Calculated properties

Crystal & Space group & Method & Result \\
\hline
NiRuRhIr & R3m & r²SCAN & AFM–PM transition temperature T$_N$ 137 K; T$_{MFA}$ 190 K; T$_{CW}$ 157 K; spin-wave bandwidth 226 meV \\
Zr4MnN2 & Cmcm & r²SCAN & AFM–PM transition temperature T$_N$ 514 K; T$_{MFA}$ 649 K; spin-wave bandwidth 184 meV; maximum magnon velocity 84 km s⁻¹; slowest spin-wave velocity v$_{sw}$ 42 km s⁻¹ \\
NiPd3O6 & Cmmm & r2SCAN+U & AFM–PM transition temperature T$_N$ 25 K; T$_{MFA}$ 38 K; T$_{CW}$ -32 K; spin-wave bandwidth 11 meV; maximum magnon velocity 4.6 km s⁻¹; slowest spin-wave velocity v$_{sw}$ 3.3 km s⁻¹ \\
Fe2Ge3O8 & C2/m & r2SCAN+U & AFM–PM transition temperature T$_N$ 12 K; T$_{MFA}$ 19 K; T$_{CW}$ 0.92 K; spin-wave bandwidth 4.6 meV; maximum magnon velocity 0.82 km s⁻¹; slowest spin-wave velocity v$_{sw}$ 0.42 km s⁻¹ \\
TiTa$_2$O$_6$ & C2/m & r²SCAN & AFM–PM transition temperature T$_N$ 39 K; T$_{MFA}$ 306 K; T$_{CW}$ -293 K; spin-wave bandwidth 114 meV; maximum magnon velocity 65 km s⁻¹; slowest spin-wave velocity v$_{sw}$ 24 km s⁻¹ \\
Ge2VF8 & P-1 & r2SCAN+U+rVV10 & AFM–PM transition temperature T$_N$ 0.68 K; T$_{MFA}$ 1.5 K; T$_{CW}$ -1.1 K; spin-wave bandwidth 0.88 meV; maximum magnon velocity 0.53 km s⁻¹; slowest spin-wave velocity v$_{sw}$ 0.11 km s⁻¹ \\
Mg$_2$TaMoO$_6$ & P2$_1$/m & r2SCAN+U & AFM–PM transition temperature T$_N$ 28 K; T$_{MFA}$ 51 K; T$_{CW}$ -50 K; spin-wave bandwidth 9.0 meV; maximum magnon velocity 5.3 km s⁻¹; slowest spin-wave velocity v$_{sw}$ 1.1 km s⁻¹ \\
AgAuCr$_2$Se$_4$ & P$\bar{6}$m2 & r²SCAN & AFM–PM transition temperature T$_N$ 118 K; T$_{MFA}$ 208 K; T$_{CW}$ 169 K; spin-wave bandwidth 55 meV; maximum magnon velocity 3.4 km s⁻¹; slowest spin-wave velocity v$_{sw}$ 2.7 km s⁻¹ \\
Sc$_2$Mg$_2$Fe & I4/mmm & r²SCAN & AFM–PM transition temperature T$_N$ 786 K; T$_{MFA}$ 1200 K; T$_{CW}$ 1140 K \\
Tl2AgF8 & C2/m & r²SCAN & AFM–PM transition temperature T$_N$ 29 K; T$_{MFA}$ 41 K; T$_{CW}$ -45 K; spin-wave bandwidth 22 meV; maximum magnon velocity 14 km s⁻¹; slowest spin-wave velocity v$_{sw}$ 7.8 km s⁻¹ \\
Ra$_2$La$_2$Mn$_4$O$_{11}$ & Cmmm & r2SCAN+U & AFM–PM transition temperature T$_N$ 169 K; T$_{MFA}$ 297 K; T$_{CW}$ 226 K; spin-wave bandwidth 72 meV; maximum magnon velocity 5.3 km s⁻¹; slowest spin-wave velocity v$_{sw}$ 2.0 km s⁻¹ \\
NiUO$_4$ & Imma & r2SCAN+U & AFM–PM transition temperature T$_N$ 14 K; T$_{MFA}$ 19 K; T$_{CW}$ -4.7 K; spin-wave bandwidth 6.5 meV; maximum magnon velocity 2.5 km s⁻¹; slowest spin-wave velocity v$_{sw}$ 1.3 km s⁻¹ \\